Computed values

formula & space group & functional & result \\
\hline
monoclinic Ga$_{2}$InN$_{3}$ & Cm & PBEsol+D3(BJ) & unit cell volume 303.3 Å³; number of formula units Z 4 \\
tetragonal Ge$_{5}$SnN$_{8}$ & I$\bar{4}$ & SevenNet-l3i5+D3(BJ) (machine-learned potential) & unit cell volume 336.6 Å³; number of formula units Z 2 \\
tetragonal barium calcium tungstate & I4/m & MACE-MPA-0 (machine-learned potential) & unit cell volume (20 atoms) 309.7 Å³ \\
cubic thallium cobalt trichloride & Pm$\bar{3}$m & r2SCAN+rVV10 & unit cell volume 114.7 Å³; number of atoms in the cell 5 \\